Computed values

crystal & space group & system & functional & remark & result \\
\hline
Cu$_2$HgS$_2$Se$_2$Sn & Fmm2 & +0.8% (001) biaxial strain & DFT (r2SCAN) & - & volume 23.1 Å³/atom \\
HfTa5Ag2 & P-4m2 & - & r²SCAN+SOC & - & calculated band gap 0.00 eV \\
Al$_6$LaNi$_4$ & P-6m2 & - & DFT (r2SCAN) & - & elastic constant (C11) 204 GPa; elastic constant (C12) 91.3 GPa; elastic constant (C13) 82.2 GPa; elastic constant (C33) 215 GPa; elastic constant (C44) 73.4 GPa \\
Li$_2$Se$_4$SnU & P2/m & - & DFT (r2SCAN) & - & field gradient Vzz (Sn) 1.05 ×10²¹ V/m²; field gradient's asymmetry (Sn) 0.36 \\
Cu2As2O7 & C2/m & - & r²SCAN+U & - & quadrupole coupling size (As) 111 MHz; highest NQR line (As) 56.1 MHz \\
MoRuY & Imma & - & DFT (r2SCAN) & - & plasma frequency 4.77 eV; rms Fermi velocity 4.27 ×10⁵ m/s; resistivity times mean free path 10.0 ×10⁻¹⁶ Ω m²; lowest plasma frequency 4.21 eV; highest plasma frequency 5.26 eV; resistivity times mean free path along best axis 8.13 ×10⁻¹⁶ Ω m² \\
Ca$_3$Mn$_8$NaSi$_8$ & P4/mmm & - & DFT (PBEsol) & - & largest atomic moment 1.83 μB; magnetisation 0.00 T; size of the spin polarisation at Fermi level 0.00 %; lead of parallel spins over the best other order -19 meV per magnetic atom \\
Y5S6 & C2/m & - & DFT (r2SCAN) & - & energy of formation -2.37 eV/atom \\
LiSO$_3$Cl (lithium chlorosulfate) & C2/m & - & r²SCAN+rVV10 & - & mean phonon frequency (Li) 388 cm-1; mean phonon frequency (S) 641 cm-1; mean phonon frequency (Cl) 173 cm-1; mean phonon frequency (O) 503 cm-1 \\
Fe$_2$SSe$_3$ & Pm & start: r²SCAN & GW (G0W0 from r²SCAN) & - & calculated band gap 0.87 eV \\
Ca$_2$Ga$_3$SnZn$_4$ & P-4m2 & - & DFT (r2SCAN) & metallic, and in good metals electrons carry most of the heat & bulk over shear modulus 2.06; longitudinal sound speed 4.28 km/s; transverse sound speed 2.33 km/s; mean sound speed 2.60 km/s; Debye temperature 286 K; minimum lattice thermal conductivity 0.68 W/(m K) \\
Pt$_6$Si$_5$(001)/A15 W(111) interface & - & - & r²SCAN+rVV10 & - & work of separation 5.48 J/m²; shortest distance across 2.49 Å; contact potential 0.78 eV \\
Ga$_5$InMg$_4$ & P4/mmm & - & DFT (r2SCAN) & - & states at the Fermi level per eV per atom of its element (In 5s) 0.17; states at the Fermi level per eV per atom of its element (In 5p) 0.19; states at the Fermi level per eV per atom of its element (Ga 4s) 0.096; states at the Fermi level per eV per atom of its element (Ga 4p) 0.40 \\
Bi$_2$PdY$_6$ & P-62m & - & r²SCAN+rVV10 & - & site moments (Pd) 0.10 μB; site moments (Bi) -0.03 μB \\
GaN$_3$Sr$_3$ & P6$_3$/m & - & DD-r²SCANH with spin-orbit coupling & - & calculated band gap 1.79 eV \\
La$_5$Sb$_8$Y$_3$ & R-3m & +1.5% (0001) biaxial strain & hybrid DFT (HSE06) & - & energy relative to the unstrained cell 4.199 meV/atom; mean in-plane stress, positive in tension 1.392 GPa \\
NaLiCO$_3$ (sodium lithium carbonate) & P-6 & - & DFT (r2SCAN) & - & energy of formation -1.95 eV/atom \\
Ba2MgAu3Al4 & P-4m2 & - & DFT (r2SCAN) & - & field gradient Vzz (Ba) 5.08 ×10²¹ V/m²; field gradient's asymmetry (Ba) 0.01; quadrupole coupling size (Ba) 29.0 MHz; highest NQR line (Ba) 14.5 MHz; field gradient Vzz (Mg) -0.76 ×10²¹ V/m²; field gradient's asymmetry (Mg) 0.00 \\
HgO$_6$Pb$_2$S & P-1 & - & r²SCAN+rVV10 shifted to the HSE06 gap & - & onset of direct absorption at 1 per μm 3.93 eV; calculated onset above band gap 0.13 eV; onset of direct absorption at 10 per μm 4.66 eV; direct absorption at 589 nm 0.00 per μm; efficiency of an ideal solar cell 0.5 μm thick by direct absorption 0.1 % \\
Cd$_3$S$_2$Se & Fdd2 & - & DFT (r2SCAN) & - & electronic permittivity by r2SCAN 5.83 \\
B$_2$MnO$_4$ & C2/c & - & r²SCAN+U & - & elastic constant (C46) -38.4 GPa \\
Mg2CuAlSe4 & I-42m & +1.5% biaxial strain in the (100) plane & SOGGA & - & calculated band gap 1.35 eV \\
Mn(HF2)F3 & C2/c & - & r²SCAN+U+rVV10 & - & magnetisation 0.46 T \\
SbTeBr & P3m1 & on the lattice of SbSeBr & HSE06+D3 & - & calculated smallest direct gap 1.303 eV; median energy of the optical transitions 3.909 eV \\
Heusler AlPd$_2$Sc(110) surface & - & film thickness 6.7 Å & r²SCAN+SOC & - & work function 4.09 eV \\
SrLaON & P4/mmm & - & DFT (r2SCAN) & has imaginary modes & electronic permittivity 6.41; refractive index 2.53; birefringence 0.265; reflectance below the gap 0.188; electronic polarisability 11.0 Å³ per formula unit; highest polar longitudinal frequency 479 cm-1 \\
TiFeAs & P-62m & - & r²SCAN, with independent particles & - & film's extinction coefficient k at 248 nm 1.94; film's refractive index n at 248 nm 2.46 \\
glassy SiNO (atomic ratio Si:N:O = 40:40:20) & - & Mn-on-Si substitution (Mn$_{Si}$), ⟨…⟩ over sites & hybrid DFT (HSE06) & this method failed its lab check in oxides; a learned potential made the glass & transition level above valence band (+1/0) 0.46 eV; transition level below conduction band (+1/0) 4.22 eV; transition level above valence band (0/-1) 1.52 eV; transition level below conduction band (0/-1) 3.16 eV; transition level above valence band (-1/-2) 3.25 eV; transition level below conduction band (-1/-2) 1.43 eV \\
L21 GeMnPd$_2$ & - & - & DFT (r2SCAN) & metallic, and in good metals electrons carry most of the heat & bulk over shear modulus 6.43; longitudinal sound speed 4.33 km/s; transverse sound speed 1.56 km/s; mean sound speed 1.77 km/s; Debye temperature 214 K; minimum lattice thermal conductivity 0.69 W/(m K) \\
O$_{13}$Pb$_4$Sb$_2$Sn$_2$(111) surface & C222$_1$ & - & DFT (r2SCAN) & may be polar & surface energy 1.09 J/m2 \\
GeS(100)/BiF$_3$(100) interface & - & - & r²SCAN+rVV10 & - & work of separation 0.469 J/m²; shortest distance across 2.75 Å; interface dipole -0.231 eV \\
Br$_2$Cl$_2$K$_2$Mn & Immm & - & hybrid DFT (HSE06) & - & sizes of the largest moments within atomic spheres (Mn) 4.44 μB \\